DFT results

- Fm-3m Au (111) on Cmce BaSiN2 (010): r2SCAN+rVV10 shortest nearest-neighbor distance across the interface 3.31 Å, potential step due to the interface dipole 3.38 eV
- P4/mmm MnAl (001) on P-4m2 HgCdTe2 (001) [zincblende (100)]: r2SCAN+rVV10 shortest nearest-neighbor distance across the interface 2.64 Å, potential step due to the interface dipole -0.45 eV
- P-3m1 Ta2C (0001) on C2/m MnPS3 (001): r2SCAN+rVV10 shortest nearest-neighbor distance across the interface 2.36 Å, potential step due to the interface dipole -0.40 eV
- Pm-3m RuAl (100) on F-43m GaN (100): r2SCAN+rVV10 shortest nearest-neighbor distance across the interface 1.93 Å, potential step due to the interface dipole -2.83 eV
- C2/c CaAl4O7 (11-1) on C2 BaTi2O5 (001): r2SCAN+rVV10 shortest nearest-neighbor distance across the interface 1.79 Å
- Cmcm ZrSi2(010) on Pnnm FeP2(010), fit 3: r2SCAN+rVV10 shortest nearest-neighbor distance across the interface 2.48 Å, potential step due to the interface dipole -1.77 eV
- Cmcm Hf3AlN (021) on I4_1/amd BaCu2O2 (101): r2SCAN+rVV10 shortest nearest-neighbor distance across the interface 1.89 Å, potential step due to the interface dipole 2.40 eV
- P6/mmm YSi2 (11-20) on P-3m1 Mg3Sb2 (10-11): r2SCAN+rVV10 shortest nearest-neighbor distance across the interface 2.66 Å, potential step due to the interface dipole 0.30 eV
- P4/mbm Ta3B2(111) on Pm-3m CsCl(110): r2SCAN+rVV10 shortest nearest-neighbor distance across the interface 2.60 Å, potential step due to the interface dipole 3.83 eV
- Fm-3m Ag(111) on P63/mmc LiNbO2(0001): r2SCAN+rVV10 shortest nearest-neighbor distance across the interface 2.81 Å, potential step due to the interface dipole 2.92 eV
- Fm-3m Co2FeAl(100) on I-42m Cu2ZnGeSe4(001): r2SCAN+rVV10 shortest nearest-neighbor distance across the interface 2.37 Å, potential step due to the interface dipole -0.57 eV
- P6_3/mmc Cd (10-11) on Fm-3m CdO (100): r2SCAN+rVV10 shortest nearest-neighbor distance across the interface 2.27 Å, potential step due to the interface dipole 0.135 eV
- I23 Bi12GeO20 (110) on Fd-3m Si (111): r2SCAN+rVV10 shortest nearest-neighbor distance across the interface 1.65 Å
- P4/mbm Hf3Ge2 (110) on P-3m1 ZrS2 (0001): r2SCAN+rVV10 shortest nearest-neighbor distance across the interface 2.29 Å, potential step due to the interface dipole -0.89 eV
- Cmcm ZrSi2(010) on Fm-3m NaCl(100): r2SCAN+rVV10 shortest nearest-neighbor distance across the interface 2.80 Å
- Fd-3m Pd13Te3 (100) on I4/mmm Sr2ZnN2 (001): r2SCAN+rVV10 shortest nearest-neighbor distance across the interface 2.06 Å, potential step due to the interface dipole 3.13 eV
- P4/mmm NbIr (110) on P6_3/mmc Li3P (10-10): r2SCAN+rVV10 shortest nearest-neighbor distance across the interface 2.47 Å, potential step due to the interface dipole 2.63 eV
- Pm-3m RuAl (100) on P-3m1 Ba5Nb4O15 (0001): r2SCAN+rVV10 shortest nearest-neighbor distance across the interface 2.17 Å, potential step due to the interface dipole 2.47 eV
- I4_1md NbAs (001) on P-1 HfZrO4 (101) [baddeleyite (-101)]: r2SCAN+rVV10 shortest nearest-neighbor distance across the interface 1.97 Å
- Pm-3m YPd3(110) on P-4m2 InGaP2(100) [zincblende (110)]: r2SCAN+rVV10 shortest nearest-neighbor distance across the interface 2.27 Å, potential step due to the interface dipole -0.33 eV
- Im-3m Mo (100) on I-42d CuGaSe2 (110), fit 3: r2SCAN+rVV10 shortest nearest-neighbor distance across the interface 2.51 Å, potential step due to the interface dipole -0.656 eV
- C2/c Ta6S (001) on P4_2/mnm MgF2 (101): r2SCAN+rVV10 shortest nearest-neighbor distance across the interface 2.07 Å, potential step due to the interface dipole 0.33 eV
- Fm-3m Cu (111) on P-3m1 SrMg2Sb2 (0001), fit 2: r2SCAN+rVV10 shortest nearest-neighbor distance across the interface 2.46 Å, potential step due to the interface dipole 1.60 eV
- Pm-3m NiAl (111) on P4/mmm K2PtCl4 (100): r2SCAN+rVV10 shortest nearest-neighbor distance across the interface 2.18 Å, potential step due to the interface dipole 1.89 eV
- F-43m BeS (110) on Ia-3d Y3Al5O12 (110): r2SCAN+rVV10 shortest nearest-neighbor distance across the interface 1.56 Å
- Pm-3m LaCd (110) on P6_3cm YInO3 (11-20): r2SCAN+rVV10 shortest nearest-neighbor distance across the interface 2.20 Å, potential step due to the interface dipole 0.15 eV
- P6_3/mmc Tb (10-11) on Pnma MgB4 (100): r2SCAN+rVV10 shortest nearest-neighbor distance across the interface 2.48 Å
- Fm-3m CaSe (100) on I-42d SiO2 (001): r2SCAN+rVV10 shortest nearest-neighbor distance across the interface 2.18 Å
- Fm-3m Pt (111) on R-3m RbLaO2 (0001): r2SCAN+rVV10 shortest nearest-neighbor distance across the interface 3.35 Å, potential step due to the interface dipole 4.03 eV
- Pnma TiSi (001) on F-43m CdTe (110): r2SCAN+rVV10 shortest nearest-neighbor distance across the interface 2.70 Å, potential step due to the interface dipole -0.65 eV
- Pm-3n Mo3Si (100) on Fm-3m CaTe (100): r2SCAN+rVV10 shortest nearest-neighbor distance across the interface 2.72 Å, potential step due to the interface dipole 0.80 eV
- C2/m TaAs2 (100) on P6_3/mmc MoS2 (0001): r2SCAN+rVV10 shortest nearest-neighbor distance across the interface 2.78 Å, potential step due to the interface dipole 0.310 eV